Simulation summary

tetragonal Sc₂RuGa (P4/mmm) by r2SCAN meta-GGA -> interband contribution to ε2 at 0.5 eV 34, interband contribution to ε2 at 0.75 eV 11, interband contribution to ε2 at 1 eV 15, interband contribution to ε2 at 1.25 eV 15, interband contribution to ε2 at 1.5 eV 19, interband contribution to ε2 at 2 eV 22
MgHf2Pt9 (P4/mmm) by r2SCAN meta-GGA -> interband contribution to ε2 at 3 eV 23, interband contribution to ε2 at 5 eV 10
tetragonal Ni₂RhPt (P4/mmm) by r2SCAN meta-GGA -> interband contribution to ε2 at 3 eV 12, interband contribution to ε2 at 5 eV 4.7
orthorhombic La₂PtSn₃ (Pmm2) by r2SCAN meta-GGA -> interband contribution to ε2 at 3 eV 13, interband contribution to ε2 at 5 eV 8.7